First-principles data

According to r2SCAN, CaMn4Sb12 (Im-3) has a formation enthalpy of -0.2 eV/atom.

According to r2SCAN, Cs2Th(AsO4)2 (I4_1/amd) has a formation enthalpy of -2.3 eV/atom.

According to PBEsol, VIr (Cmcm) has a formation enthalpy of -0.5 eV/atom.

According to r2SCAN+rVV10, RhSb7Te16F48 (P1) has a formation enthalpy of -1.9 eV/atom.

At the PET-OMat-S (machine-learned potential) level, LaMn2Ge2N (Cmmm) shows a formation enthalpy of -0.5 eV/atom.

According to r2SCAN+U, MgCrVO4 (Imma) has a formation enthalpy of -2.7 eV/atom.

According to r2SCAN, PbMoF6 (R-3) (remark: doubtful: the cell isn't fully relaxed) has a formation enthalpy of -2.6 eV/atom.

According to r2SCAN+rVV10, PrGaTe2 (P21/m) has a formation enthalpy of -1.2 eV/atom.